Simulation summary

Crystal & Symmetry & Functional & Minimum center-to-center spacing of two waveguides at a wavelength of 532 nm [nm] \\
\hline
cubic BaSrZnWO$_6$ & F$\bar{4}$3m & MPB, on r2SCAN with the gap of HSE06 & 828 \\